DFT results

Compound & Space group & Method & Result \\
\hline
SrZnB$_2$O$_5$ & C2 & r²SCAN & elastic constant C$_{11}$ 167 GPa; elastic constant C$_{12}$ 36.0 GPa; elastic constant C$_{13}$ 56.6 GPa; elastic constant C$_{22}$ 160 GPa; elastic constant C$_{23}$ 38.2 GPa; elastic constant C$_{33}$ 74.1 GPa \\
CaPtGa & Pnma & r²SCAN & elastic constant C$_{44}$ 45.3 GPa; elastic constant C$_{55}$ 29.4 GPa; elastic constant C$_{66}$ 15.4 GPa \\
CH$_8$BLiN$_2$O & C2/c & r2SCAN+rVV10 & elastic constant C$_{46}$ -1.9 GPa \\
C$_3$H$_4$N$_4$Na$_2$O$_7$ & C2/c & r2SCAN+rVV10 & elastic constant C$_{46}$ -0.6 GPa \\
ordered Ti$_2$Ga$_{2.5}$Al$_{0.5}$ & P4/m & r²SCAN & elastic constant C$_{16}$ -4.2 GPa \\
Zr$_2$TiRh$_2$In$_3$ & Amm2 & r²SCAN & elastic constant C$_{11}$ 169 GPa; elastic constant C$_{12}$ 93.5 GPa; elastic constant C$_{13}$ 88.7 GPa; elastic constant C$_{22}$ 211 GPa; elastic constant C$_{23}$ 97.2 GPa; elastic constant C$_{33}$ 222 GPa \\
Ba2SnTe3 & C2/c & r2SCAN+rVV10 & elastic constant C$_{46}$ -1.8 GPa \\
Y$_6$PdCu$_5$ & Cmmm & r²SCAN & elastic constant C$_{44}$ 35.2 GPa; elastic constant C$_{55}$ 35.4 GPa; elastic constant C$_{66}$ 36.4 GPa \\
CsRbK$_2$OI$_2$ & I4mm & r2SCAN+rVV10 & elastic constant C$_{11}$ 32.0 GPa; elastic constant C$_{12}$ 12.7 GPa; elastic constant C$_{13}$ 5.9 GPa; elastic constant C$_{33}$ 30.2 GPa; elastic constant C$_{44}$ 1.0 GPa; elastic constant C$_{66}$ 15.5 GPa \\
CsCl-type LaCd & Pm$\bar{3}$m & r²SCAN & elastic constant C$_{11}$ 58.6 GPa; elastic constant C$_{12}$ 40.8 GPa; elastic constant C$_{44}$ 29.7 GPa \\
Sc$_6$RuRh & I4/mmm & r²SCAN & elastic constant C$_{11}$ 133 GPa; elastic constant C$_{12}$ 77.7 GPa; elastic constant C$_{13}$ 57.8 GPa; elastic constant C$_{33}$ 87.1 GPa; elastic constant C$_{44}$ 47.3 GPa; elastic constant C$_{66}$ 66.5 GPa \\
Ba2ScIrO6 & Fm-3m & r²SCAN & elastic constant C$_{11}$ 298 GPa; elastic constant C$_{12}$ 97.1 GPa; elastic constant C$_{44}$ 87.7 GPa \\
Tl$_3$CrSe$_4$ & I$\bar{4}$3m & r2SCAN+rVV10 & elastic constant C$_{11}$ 50.0 GPa; elastic constant C$_{12}$ 19.2 GPa; elastic constant C$_{44}$ 6.2 GPa \\
CsAu(SeO$_4$)$_2$ & C2/m & r²SCAN & elastic constant C$_{44}$ 12.7 GPa; elastic constant C$_{55}$ 8.6 GPa; elastic constant C$_{66}$ 14.2 GPa; elastic constant C$_{15}$ 0.5 GPa; elastic constant C$_{25}$ 7.3 GPa; elastic constant C$_{35}$ 2.4 GPa \\
ZrTa$_3$Ga$_2$ & Fmm2 & r²SCAN & elastic constant C$_{44}$ 87.9 GPa; elastic constant C$_{55}$ 141 GPa; elastic constant C$_{66}$ 146 GPa \\
dissakisite CaLaMgAl$_2$Si$_3$O$_{12}$(OH) & - & r²SCAN & elastic constant C$_{11}$ 250 GPa; elastic constant C$_{12}$ 87.4 GPa; elastic constant C$_{13}$ 69.9 GPa; elastic constant C$_{22}$ 261 GPa; elastic constant C$_{23}$ 75.3 GPa; elastic constant C$_{33}$ 262 GPa \\
CaMg$_2$Au$_3$ & P4/mmm & r²SCAN & elastic constant C$_{11}$ 96.4 GPa; elastic constant C$_{12}$ 62.1 GPa; elastic constant C$_{13}$ 62.3 GPa; elastic constant C$_{33}$ 133 GPa; elastic constant C$_{44}$ 37.0 GPa; elastic constant C$_{66}$ 46.3 GPa \\
Fe$_5$Rh & C2/m & r²SCAN & elastic constant C$_{44}$ 121 GPa; elastic constant C$_{55}$ 93.4 GPa; elastic constant C$_{66}$ 111 GPa; elastic constant C$_{15}$ -29.1 GPa; elastic constant C$_{25}$ 2.6 GPa; elastic constant C$_{35}$ 31.9 GPa \\
CrIr$_8$ & I4/mmm & r²SCAN & elastic constant C$_{11}$ 668 GPa; elastic constant C$_{12}$ 133 GPa; elastic constant C$_{13}$ 230 GPa; elastic constant C$_{33}$ 571 GPa; elastic constant C$_{44}$ 271 GPa; elastic constant C$_{66}$ 180 GPa \\
SrMg$_2$InSn$_2$ & P$\bar{3}$m1 & r²SCAN & elastic constant C$_{11}$ 67.2 GPa; elastic constant C$_{12}$ 47.1 GPa; elastic constant C$_{13}$ 23.5 GPa; elastic constant C$_{33}$ 44.5 GPa; elastic constant C$_{44}$ 20.9 GPa; elastic constant C$_{14}$ 13.8 GPa \\
Sr3Co2IrO9 & C2 & r2SCAN+U & elastic constant C$_{11}$ 250 GPa; elastic constant C$_{12}$ 105 GPa; elastic constant C$_{13}$ 87.5 GPa; elastic constant C$_{22}$ 257 GPa; elastic constant C$_{23}$ 105 GPa; elastic constant C$_{33}$ 261 GPa \\
SnIrTe$_4$ & C2/m & r2SCAN+rVV10 & elastic constant C$_{11}$ 78.9 GPa; elastic constant C$_{12}$ 21.7 GPa; elastic constant C$_{13}$ 41.8 GPa; elastic constant C$_{22}$ 120 GPa; elastic constant C$_{23}$ 46.6 GPa; elastic constant C$_{33}$ 80.1 GPa \\
NiVF6 & P-1 & r2SCAN+U & elastic constant C$_{11}$ 65.9 GPa; elastic constant C$_{12}$ -12.4 GPa; elastic constant C$_{13}$ 27.6 GPa; elastic constant C$_{22}$ 66.2 GPa; elastic constant C$_{23}$ 29.0 GPa; elastic constant C$_{33}$ 106 GPa \\
C$_{12}$H$_{17}$NO$_3$S & P$\bar{1}$ & r2SCAN+rVV10 & elastic constant C$_{45}$ -0.2 GPa; elastic constant C$_{46}$ -0.3 GPa; elastic constant C$_{56}$ 0.3 GPa \\